DFT (r2SCAN) predicts that beta-MoB2 (space group R-3m) has an energy above the ground-state hull of 0.0 meV/atom, an E<sub>coh</sub> per atom of 6.45 eV per atom, a DOS at E<sub>F</sub> of 0.30 per eV per atom, an unrenormalised electronic heat capacity coefficient of 2.16 mJ/(mol K²) and a density of 7.14 g cm⁻³. Experimentally, it has a density of 7.12 g/cm³ (rhomb). Experimentally, MoB2 (phase not stated) has a cohesive energy of 446.1 kcal/mol (derived from formation enthalpy at 298 K) and a Sommerfeld coefficient of 3.39 mJ/(mol K²). DFT (r2SCAN) gives Ca2Zn5Sn (space group Cmcm) an energy above the ground-state hull of 41 meV/atom, an E<sub>coh</sub> per atom of 2.20 eV per atom, a DOS at E<sub>F</sub> of 0.49 per eV per atom, an unrenormalised electronic heat capacity coefficient of 9.20 mJ/(mol K²), a density of 5.34 g cm⁻³ and a ΔH<sub>f</sub> (incl. SOC) of -0.357 eV per atom. PBEsol+DMFT gives a film with its surfaces parallel to the (100) planes of NiHfAs<sub>2</sub> (about 10 Å thick (on the ordered crystal's own axes)) an electronic specific-heat coefficient γ of 5.920 mJ/(mol K²). PBEsol+DMFT gives Ta<sub>2</sub>NiIrPt<sub>2</sub>Zn<sub>2</sub> (space group C222) (-0.8% biaxial strain in the (001) plane) an electronic specific-heat coefficient γ of 18.024 mJ/(mol K²). DFT (r2SCAN) gives La<sub>2</sub>Cu<sub>4</sub>AgAl<sub>3</sub> (space group P-4m2) an energy above the ground-state hull of 84 meV/atom, an E<sub>coh</sub> per atom of 4.02 eV per atom, a DOS at E<sub>F</sub> of 0.65 per eV per atom, an unrenormalised electronic heat capacity coefficient of 15.4 mJ/(mol K²) and a density of 6.30 g cm⁻³. DFT (r2SCAN) predicts that Pb<sub>2</sub>NiUS<sub>5</sub> (space group Cmc2<sub>1</sub>) has an energy above the ground-state hull of 46 meV/atom, an E<sub>coh</sub> per atom of 4.36 eV per atom, a DOS at E<sub>F</sub> of 0.39 per eV per atom, an unrenormalised electronic heat capacity coefficient of 8.28 mJ/(mol K²), a density of 6.83 g cm⁻³ and a ΔH<sub>f</sub> (incl. SOC) of -0.919 eV per atom. PBEsol+DMFT predicts that Ta<sub>2</sub>MoSe<sub>4</sub>Te<sub>2</sub> (space group P3m1) has an electronic specific-heat coefficient γ of 15.876 mJ/(mol K²). DFT (r2SCAN) gives Cr<sub>3</sub>Zn<sub>2</sub>N (space group P4<sub>1</sub>32) an energy above the ground-state hull of 75 meV/atom, an E<sub>coh</sub> per atom of 3.30 eV per atom, a DOS at E<sub>F</sub> of 0.28 per eV per atom, an unrenormalised electronic heat capacity coefficient of 4.02 mJ/(mol K²) and a density of 6.92 g cm⁻³. PBEsol+DMFT gives DyTi<sub>2</sub>In<sub>4</sub> (space group I4/mmm) an electronic specific-heat coefficient γ of 13.643 mJ/(mol K²). DFT (r2SCAN) gives Nb<sub>2</sub>Mn<sub>3</sub>Rh (space group P6<sub>3</sub>/mmc) an energy above the ground-state hull of 20 meV/atom, an E<sub>coh</sub> per atom of 4.88 eV per atom, a DOS at E<sub>F</sub> of 0.68 per eV per atom, an unrenormalised electronic heat capacity coefficient of 9.66 mJ/(mol K²) and a density of 8.43 g cm⁻³. PBEsol+DMFT predicts that MoCoGaC (space group P6<sub>3</sub>mc) has an electronic specific-heat coefficient γ of 0.604 mJ/(mol K²). DFT (r2SCAN) gives Li<sub>15</sub>Ge<sub>4</sub> (space group I-43d) an energy above the ground-state hull of 0.0 meV/atom, an E<sub>coh</sub> per atom of 2.42 eV per atom, a DOS at E<sub>F</sub> of 0.33 per eV per atom, an unrenormalised electronic heat capacity coefficient of 14.6 mJ/(mol K²) and a density of 2.15 g cm⁻³. PBEsol+DMFT at 600 K with a fixed double counting predicts that Ti<sub>3</sub>Nb<sub>2</sub>Ge<sub>3</sub> (space group P6<sub>3</sub>/mcm) has a minimum of the magnetic-ion character at the VBM and at the CBM (DMFT, 0 if gapless or if the gap is set by a wide band) of 0.00 % and an electronic heat capacity coefficient by DMFT of 19.36 mJ/(mol K²). DFT (r2SCAN) predicts that antifluorite Be<sub>2</sub>C has a constant-volume heat capacity (Cv, 50 K) of 0.3 J/(mol K), a constant-volume heat capacity (Cv, 100 K) of 3.0 J/(mol K), a constant-volume heat capacity (Cv, 200 K) of 20.1 J/(mol K), a constant-volume heat capacity (Cv, 298 K) of 37.5 J/(mol K), a constant-volume heat capacity (Cv, 600 K) of 61.8 J/(mol K) and a constant-volume heat capacity (Cv, 1000 K) of 69.6 J/(mol K). Experimentally, it has a heat capacity of 41.97 J/(mol K) (ceramic, 302 to 372 K, 2-12 wt% impurities or additions, over 90% dense). DFT (r2SCAN) gives K<sub>2</sub>Ni<sub>3</sub>S<sub>4</sub> (space group Fddd) a lattice vibrational entropy at 50 K of 30.6 J/(mol K), a lattice vibrational entropy at 100 K of 90.9 J/(mol K), a lattice vibrational entropy at 200 K of 197.1 J/(mol K), a lattice vibrational entropy at 298 K of 274.5 J/(mol K), a lattice vibrational entropy at 600 K of 423.0 J/(mol K) and a lattice vibrational entropy at 1000 K of 536.4 J/(mol K). r²SCAN+U predicts that KVOF<sub>3</sub> (space group Pnma) has a constant-volume heat capacity (Cv, 50 K) of 28.2 J/(mol K), a constant-volume heat capacity (Cv, 100 K) of 66.0 J/(mol K), a constant-volume heat capacity (Cv, 200 K) of 106.2 J/(mol K), a constant-volume heat capacity (Cv, 298 K) of 123.0 J/(mol K), a constant-volume heat capacity (Cv, 600 K) of 141.0 J/(mol K) and a constant-volume heat capacity (Cv, 1000 K) of 146.4 J/(mol K). DFT (r2SCAN) predicts that Mg6Ir2Pd (space group P-3m1) has an energy above the ground-state hull of 24 meV/atom, an E<sub>coh</sub> per atom of 3.59 eV per atom, a DOS at E<sub>F</sub> of 0.22 per eV per atom, an unrenormalised electronic heat capacity coefficient of 4.68 mJ/(mol K²), a density of 7.10 g cm⁻³ and a ΔH<sub>f</sub> (incl. SOC) of -0.401 eV per atom. DFT (r2SCAN) predicts that Ca<sub>2</sub>Au<sub>3</sub>InAl<sub>4</sub> (space group P-4m2) has an energy above the ground-state hull of 45 meV/atom, an E<sub>coh</sub> per atom of 3.73 eV per atom, a DOS at E<sub>F</sub> of 0.41 per eV per atom, an unrenormalised electronic heat capacity coefficient of 9.7 mJ/(mol K²), a density of 7.16 g cm⁻³ and a ΔH<sub>f</sub> (incl. SOC) of -0.632 eV per atom. DFT (r2SCAN) predicts that TlMnVSe<sub>3</sub> (space group Cmcm) has an energy above the ground-state hull of 57 meV/atom, an E<sub>coh</sub> per atom of 3.73 eV per atom, a DOS at E<sub>F</sub> of 0.22 per eV per atom, an unrenormalised electronic heat capacity coefficient of 3.06 mJ/(mol K²), a density of 6.45 g cm⁻³ and a ΔH<sub>f</sub> (incl. SOC) of -0.778 eV per atom. DFT (r2SCAN) gives Li<sub>3</sub>MnU<sub>2</sub>Se<sub>6</sub> (space group C2/m) an energy above the ground-state hull of 12 meV/atom, an E<sub>coh</sub> per atom of 4.28 eV per atom, a DOS at E<sub>F</sub> of 0.20 per eV per atom, an unrenormalised electronic heat capacity coefficient of 5.6 mJ/(mol K²), a density of 6.19 g cm⁻³ and a ΔH<sub>f</sub> (incl. SOC) of -1.435 eV per atom. PBEsol+DMFT predicts that a film with its surfaces parallel to the (100) planes of TaSiP (about 8 Å thick (on the ordered crystal's own axes), with Nb for the outermost Ta) has an electronic specific-heat coefficient γ of 3.834 mJ/(mol K²). r²SCAN+rVV10 gives Bi<sub>5</sub>Ga<sub>3</sub>Cl<sub>12</sub> (space group R-3c) a constant-volume heat capacity (Cv, 50 K) of 240 J/(mol K), a constant-volume heat capacity (Cv, 100 K) of 356 J/(mol K), a constant-volume heat capacity (Cv, 200 K) of 442 J/(mol K), a constant-volume heat capacity (Cv, 298 K) of 470 J/(mol K), a constant-volume heat capacity (Cv, 600 K) of 490 J/(mol K) and a constant-volume heat capacity (Cv, 1000 K) of 496 J/(mol K). PBEsol+DMFT gives TiNbSb (space group I4mm) an electronic specific-heat coefficient γ of 5.430 mJ/(mol K²). DFT (r2SCAN) predicts that BaY<sub>2</sub>CrN<sub>4</sub> (space group Cmcm) has an energy above the ground-state hull of 94 meV/atom, an E<sub>coh</sub> per atom of 5.50 eV per atom, a DOS at E<sub>F</sub> of 0.19 per eV per atom, an unrenormalised electronic heat capacity coefficient of 3.68 mJ/(mol K²) and a density of 5.71 g cm⁻³. DFT (r2SCAN) gives Sc5Zr5Sn6 (space group Amm2) an energy above the ground-state hull of 20 meV/atom, an E<sub>coh</sub> per atom of 4.93 eV per atom, a DOS at E<sub>F</sub> of 0.46 per eV per atom, an unrenormalised electronic heat capacity coefficient of 17.3 mJ/(mol K²), a density of 6.36 g cm⁻³ and a ΔH<sub>f</sub> (incl. SOC) of -0.674 eV per atom. r²SCAN+rVV10 predicts that SiTe (space group Cmc2<sub>1</sub>) has a lattice vibrational entropy at 50 K of 12.6 J/(mol K), a lattice vibrational entropy at 100 K of 28.4 J/(mol K), a lattice vibrational entropy at 200 K of 52.0 J/(mol K), a lattice vibrational entropy at 298 K of 68.8 J/(mol K), a lattice vibrational entropy at 600 K of 101.4 J/(mol K) and a lattice vibrational entropy at 1000 K of 126.4 J/(mol K). r²SCAN, harmonic predicts that Ga(IO<sub>3</sub>)<sub>3</sub> (space group P6<sub>3</sub>) has a band-edge frequency ratio f<sub>upper</sub>/f<sub>lower</sub> of the first phononic bandgap calculated with r2SCAN (1 if no gap exists) of 1.08, a r2SCAN zero-point vibrational energy of 66.3 meV/atom and a r2SCAN vibrational entropy at 298 K of 291 J/(mol K). DFT (r2SCAN) predicts that Ta<sub>4</sub>CrRu<sub>3</sub> (space group P4/mmm) has an energy above the ground-state hull of 47 meV/atom, an E<sub>coh</sub> per atom of 7.09 eV per atom, a DOS at E<sub>F</sub> of 0.73 per eV per atom, an unrenormalised electronic heat capacity coefficient of 13.68 mJ/(mol K²), a density of 14.51 g cm⁻³ and a ΔH<sub>f</sub> (incl. SOC) of -0.323 eV per atom. PBEsol+DMFT gives Ti<sub>5</sub>MoCu<sub>4</sub> (space group P4/mmm) an electronic specific-heat coefficient γ of 67.62 mJ/(mol K²). DFT (r2SCAN) gives Sc<sub>3</sub>Al (space group Immm) an energy above the ground-state hull of 48 meV/atom, an E<sub>coh</sub> per atom of 4.17 eV per atom, a DOS at E<sub>F</sub> of 0.85 per eV per atom, an unrenormalised electronic heat capacity coefficient of 8.00 mJ/(mol K²) and a density of 3.05 g cm⁻³. r²SCAN+U gives Sr<sub>3</sub>CaMnO<sub>6</sub> (space group R-3c) a lattice vibrational entropy at 50 K of 12 J/(mol K), a lattice vibrational entropy at 100 K of 55 J/(mol K), a lattice vibrational entropy at 200 K of 152 J/(mol K), a lattice vibrational entropy at 298 K of 234 J/(mol K), a lattice vibrational entropy at 600 K of 406 J/(mol K) and a lattice vibrational entropy at 1000 K of 541 J/(mol K). r²SCAN+rVV10 predicts that BaBiAs<sub>2</sub> (space group C2/m) has an energy above the ground-state hull of 29 meV/atom, an E<sub>coh</sub> per atom of 3.44 eV per atom, a DOS at E<sub>F</sub> of 0.11 per eV per atom, an unrenormalised electronic heat capacity coefficient of 1.04 mJ/(mol K²), a density of 6.75 g cm⁻³ and a ΔH<sub>f</sub> (incl. SOC) of -0.699 eV per atom.